With DFT (r2SCAN), we obtain for NaLa(CO₃)₂ [Pmc2₁] a single-crystal elastic constant C11 of 170 GPa, a single-crystal elastic constant C12 of 29.2 GPa, a single-crystal elastic constant C13 of 59.0 GPa, a single-crystal elastic constant C22 of 131 GPa, a single-crystal elastic constant C23 of 55.3 GPa and a single-crystal elastic constant C33 of 105 GPa.
Calculations on ScCo₂GeC [Cmcm] with DFT (r2SCAN) yield a single-crystal elastic constant C44 of 54.7 GPa, a single-crystal elastic constant C55 of 104 GPa and a single-crystal elastic constant C66 of 65.8 GPa.
Calculations on SrPd₃O₄ [Pm3̄n] with DFT (r2SCAN) yield a single-crystal elastic constant C11 of 274 GPa, a single-crystal elastic constant C12 of 123 GPa and a single-crystal elastic constant C44 of 68.2 GPa.
With r2SCAN+rVV10, we obtain for C6H7N5O4S [P-1] a single-crystal elastic constant C24 of 8.2 GPa, a single-crystal elastic constant C25 of 8.3 GPa, a single-crystal elastic constant C26 of 11.0 GPa, a single-crystal elastic constant C34 of 19.2 GPa, a single-crystal elastic constant C35 of 11.3 GPa and a single-crystal elastic constant C36 of 10.7 GPa.
Calculations on Ca3Mn2W2O12 [P1] with r2SCAN+U yield a single-crystal elastic constant C44 of 90.2 GPa, a single-crystal elastic constant C55 of 78.3 GPa, a single-crystal elastic constant C66 of 73.7 GPa, a single-crystal elastic constant C14 of 7.1 GPa, a single-crystal elastic constant C15 of -6.6 GPa and a single-crystal elastic constant C16 of -24.8 GPa.
Calculations on MnRh4Ge2 [R-3m] with DFT (r2SCAN) yield a single-crystal elastic constant C11 of 316 GPa, a single-crystal elastic constant C12 of 149 GPa, a single-crystal elastic constant C13 of 143 GPa, a single-crystal elastic constant C33 of 292 GPa, a single-crystal elastic constant C44 of 80.1 GPa and a single-crystal elastic constant C14 of 8.4 GPa.
Calculations on C₁₃H₁₄AgClN₂O₄S₂ [P1̄] with r2SCAN+rVV10 yield a single-crystal elastic constant C45 of -0.9 GPa, a single-crystal elastic constant C46 of -2.2 GPa and a single-crystal elastic constant C56 of 2.3 GPa.
Calculations on Sr₃La(CN₂)₂F₅ [Cm] with DFT (r2SCAN) yield a single-crystal elastic constant C46 of 0.5 GPa.
With DFT (r2SCAN), we obtain for Ba₃CeRe₂N₈ [P3̄m1] a single-crystal elastic constant C11 of 152 GPa, a single-crystal elastic constant C12 of 51.8 GPa, a single-crystal elastic constant C13 of 44.1 GPa, a single-crystal elastic constant C33 of 189 GPa, a single-crystal elastic constant C44 of 33.0 GPa and a single-crystal elastic constant C14 of -10.0 GPa.
With r2SCAN+rVV10, we obtain for La₄YSe₅ [I4/m] a single-crystal elastic constant C16 of 32.5 GPa.
Calculations on Y5InAl4 [P4/mmm] with DFT (r2SCAN) yield a single-crystal elastic constant C11 of 83.4 GPa, a single-crystal elastic constant C12 of 53.4 GPa, a single-crystal elastic constant C13 of 57.9 GPa, a single-crystal elastic constant C33 of 77.5 GPa, a single-crystal elastic constant C44 of 64.1 GPa and a single-crystal elastic constant C66 of 65.5 GPa.
With r2SCAN+U, we obtain for Ba2NiPdO5 [Cmc21] a single-crystal elastic constant C44 of 32.4 GPa, a single-crystal elastic constant C55 of 43.3 GPa and a single-crystal elastic constant C66 of 42.3 GPa.
Calculations on BiAlO3 [R-3] with r2SCAN+rVV10 yield a single-crystal elastic constant C15 of 6.6 GPa.
With DFT (r2SCAN), we obtain for ScNi₂Si₂ [I4/mmm] a single-crystal elastic constant C11 of 236 GPa, a single-crystal elastic constant C12 of 80.4 GPa, a single-crystal elastic constant C13 of 131 GPa, a single-crystal elastic constant C33 of 256 GPa, a single-crystal elastic constant C44 of 82.4 GPa and a single-crystal elastic constant C66 of 54.9 GPa.
Calculations on Mn₂Zr₃Se₈ [C2/m] with r2SCAN+rVV10 yield a single-crystal elastic constant C46 of -1.5 GPa.
With r2SCAN+U, we obtain for Li₂CrCl₄ [C2/c] a single-crystal elastic constant C11 of 42.6 GPa, a single-crystal elastic constant C12 of 26.6 GPa, a single-crystal elastic constant C13 of 22.6 GPa, a single-crystal elastic constant C22 of 41.2 GPa, a single-crystal elastic constant C23 of 22.5 GPa and a single-crystal elastic constant C33 of 35.5 GPa.
With DFT (r2SCAN), we obtain for BaSrZn₄ [Imm2] a single-crystal elastic constant C44 of 12.1 GPa, a single-crystal elastic constant C55 of 10.5 GPa and a single-crystal elastic constant C66 of 5.3 GPa.
Calculations on Mg₃Rh₅ [Cmmm] with DFT (r2SCAN) yield a single-crystal elastic constant C44 of 31.6 GPa, a single-crystal elastic constant C55 of 97.3 GPa and a single-crystal elastic constant C66 of 89.0 GPa.
Calculations on Ti₂Pt [I4/mmm] with DFT (r2SCAN) yield a single-crystal elastic constant C11 of 264 GPa, a single-crystal elastic constant C12 of 136 GPa, a single-crystal elastic constant C13 of 135 GPa, a single-crystal elastic constant C33 of 229 GPa, a single-crystal elastic constant C44 of 101 GPa and a single-crystal elastic constant C66 of 88.5 GPa.
With DFT (r2SCAN), we obtain for Au3SbS3 [R3c] a single-crystal elastic constant C11 of 44.8 GPa, a single-crystal elastic constant C12 of 19.1 GPa, a single-crystal elastic constant C13 of 27.8 GPa, a single-crystal elastic constant C33 of 52.1 GPa, a single-crystal elastic constant C44 of 19.5 GPa and a single-crystal elastic constant C14 of 1.5 GPa.
Calculations on YCd3 [Cmcm] with DFT (r2SCAN) yield a single-crystal elastic constant C44 of 29.0 GPa, a single-crystal elastic constant C55 of 43.0 GPa and a single-crystal elastic constant C66 of 22.1 GPa.
With DFT (r2SCAN), we obtain for AgIn [P2₁/m] a single-crystal elastic constant C11 of 67.9 GPa, a single-crystal elastic constant C12 of 53.7 GPa, a single-crystal elastic constant C13 of 49.4 GPa, a single-crystal elastic constant C22 of 101 GPa, a single-crystal elastic constant C23 of 61.1 GPa and a single-crystal elastic constant C33 of 119 GPa.
Calculations on HfZr₄N₅ [I4/m] with DFT (r2SCAN) yield a single-crystal elastic constant C16 of 44.5 GPa.
With DFT (r2SCAN), we obtain for Fe₂CoPt₄Cu [P4mm] a single-crystal elastic constant C11 of 390 GPa, a single-crystal elastic constant C12 of 99.4 GPa, a single-crystal elastic constant C13 of 177 GPa, a single-crystal elastic constant C33 of 294 GPa, a single-crystal elastic constant C44 of 106 GPa and a single-crystal elastic constant C66 of 51.2 GPa.